Simulation summary

HSE06 predicts that the Bi1 Mg3 Sb1(10-11) surface [P3m1, trigonal] (outermost layer Mg, subsurface Sb, from the bulk band edges) has a CBM depth below vacuum of 3.27 eV. r2SCAN gives the (011) surface of GaIrS [Pmn21] (ending in half a plane of S over Ga, from the bulk band edges) a CBM depth below vacuum of 4.37 eV. r²SCAN+rVV10 predicts that the Ca1 F8 Sb2(110) surface [C2/m, monoclinic] (outermost layer F, subsurface F and Sb, from the bulk band edges) has a CBM depth below vacuum of 2.29 eV. HSE06 gives the (11-20) surface of Sr6YGa(BO3)6 [R-3] (ending in SrO over Sr, from the bulk band edges) a CBM depth below vacuum of -1.39 eV. r²SCAN+rVV10 predicts that the Cu2 Mg1 Sn1 Te4(103) surface [I-4, tetragonal] (outermost layer Sn, subsurface Te, from the bulk band edges) has a CBM depth below vacuum of 4.76 eV. LDA predicts that a slab cut parallel to the (11-20) plane of Co1 Cu1 H6 K2 (≈11-Å-thick layer with the outermost H substituted by Br, indices in the ordered crystal's lattice basis) has a CBM depth below vacuum of 5.09 eV. When Si (Fd-3m) is measured, the surface electron affinity is 4.1 eV. HSE06 gives the (110) surface of diamond cubic Si [Fd-3m] (ending in Si over Si, from the bulk band edges) a CBM depth below vacuum of 4.34 eV. HSE06 predicts that the In1 O5 Sr1 Ta1(10-2) surface [C2/c, monoclinic] (outermost layer O, subsurface O and SrInTaO, from the bulk band edges) has a CBM depth below vacuum of 2.22 eV. HSE06 gives the Ca1 Ge1 O8 P2(100) surface [C2/c, monoclinic] (outermost layer a half-occupied layer of Ca, subsurface O, from the bulk band edges) a CBM depth below vacuum of -0.49 eV. r²SCAN+rVV10 gives the (010) surface of MgZnSe2 [Cm] (ending in MgZnSe2 over MgZnSe2, from the bulk band edges) a CBM depth below vacuum of 3.74 eV. PBEsol+D3 predicts that a two-dimensional (2D) nanosheet of Ge1 O4 Sn1 has a CBM depth below vacuum of 5.46 eV. HSE06 gives the K3 Nb1 S4(001) surface [Pnma, orthorhombic] (outermost layer KS, subsurface 2 S, Nb and 2 K, from the bulk band edges) a CBM depth below vacuum of 3.15 eV. r2SCAN predicts that the (001) surface of RbTlAu2I4 [I222] (13.0 Å film) has a CBM depth below vacuum of 3.20 eV. HSE06 predicts that the O5 Sn2 W1(010) surface [P21/c, monoclinic] (outermost layer O, subsurface Sn, from the bulk band edges) has a CBM depth below vacuum of 3.63 eV. r2SCAN predicts that the (11-20) surface of CsNO3 [P31] (ending in O over 2 O and Cs3N3O2, from the bulk band edges) has a CBM depth below vacuum of 2.19 eV. r2SCAN predicts that the Al2 In1 N1 P2(100) surface [Imm2, orthorhombic] (thickness t = 5.6 Å) has a CBM depth below vacuum of 4.29 eV. r²SCAN+rVV10 gives the As14 Ba3(010) surface [P21/c, monoclinic] (outermost layer a half-occupied layer of BaAs2, subsurface As, As, As, Ba, As, 2 As, 2 As, As, Ba, As, As, As and BaAs2, from the bulk band edges) a CBM depth below vacuum of 2.51 eV. HSE06 predicts that the Ba6 Hf5 S16(001) surface [I4/mmm, tetragonal] (outermost layer S, subsurface Ba, from the bulk band edges) has a CBM depth below vacuum of 3.23 eV. PBEsol predicts that the As1 Fr1 Zn1(11-20) surface [P-6m2, hexagonal] (thickness t = 6.4 Å) has a CBM depth below vacuum of 2.62 eV. r²SCAN+rVV10 gives the (110) surface of CdZnSe2 [Pmn21] (ending in CdZnSe2 over CdZnSe2, from the bulk band edges) a CBM depth below vacuum of 4.58 eV. r2SCAN gives the monoclinic KErW2O8(001) surface (outermost layer O, subsurface O, O and O, from the bulk band edges) (remark: 4f levels left out) a CBM depth below vacuum of 3.78 eV. HSE06 predicts that the normal spinel MgAl2O4(110) surface (outermost layer a half-occupied layer of Al, subsurface O, from the bulk band edges) has a CBM depth below vacuum of 0.83 eV. r2SCAN predicts that the (11-20) surface of wurtzite MgS [P63mc] (14.1 Å film) has a CBM depth below vacuum of 2.63 eV. r2SCAN predicts that the Co1 Fe1 Sb2 Ti2(11-20) surface [R3m, rhombohedral] (thickness t = 8.2 Å) (remark: doubtful) has a CBM depth below vacuum of 4.19 eV.